Calculated properties

MgHf<sub>2</sub>C [No. 194] / the RPA on formation and cohesion (on r2SCAN's orbitals) / atomisation energy per atom within the random phase approximation (RPA): 5.78 eV atom⁻¹ / E<sub>f</sub> (RPA): -0.49 eV atom⁻¹
Ti<sub>6</sub>Si<sub>2</sub>B [No. 189] / the RPA on formation and cohesion (on r2SCAN's orbitals) / atomisation energy per atom within the random phase approximation (RPA): 5.32 eV atom⁻¹